## orthorhombic Al2 Fe3 Ni3 (Pmmm, no. 47)
r²SCAN results
bare conduction-electron plasma energy Ep: 5.23 eV
minimum unscreened plasma energy over polarizations: 4.87 eV
lowest plasmon frequency: 16.82 eV
Q_LSP (−ε′/ε″) at 633 nm: 0.10
solar energy absorption of an opaque layer: 39 %
luminous transmittance T_lum for a 10 nm thin film: 27 %

## monoclinic Ag2 Br2 Cl1 (C2/m, no. 12)
r2SCAN+rVV10 results
remark: metallic, and in good metals electrons carry most of the heat
ratio of bulk modulus to shear modulus: 2.82
longitudinal speed of sound: 2.86 km s⁻¹
sound velocity vT (shear mode): 1.40 km s⁻¹
mean acoustic wave velocity: 1.57 km s⁻¹
θ_Debye: 160 K
amorphous limit of the lattice thermal conductivity: 0.37 W/m·K

## hexagonal Au3 Ir2 Ti3 (P6̄2m, no. 189)
r²SCAN results
CIE L*: 78
CIELAB a*: -1
CIELAB yellow-blue coordinate b*: 3
chroma in the CIE L*a*b* colour space: 3

## YMg2Sb2 (P-3m1)
r2SCAN+rVV10 results
Fermi-level DOS projected onto Y 4d orbitals (per eV per Y atom): 1.18
Fermi-level DOS projected onto Sb 5s orbitals (per eV per Sb atom): 0.012
Fermi-level DOS projected onto Sb 5p orbitals (per eV per Sb atom): 0.074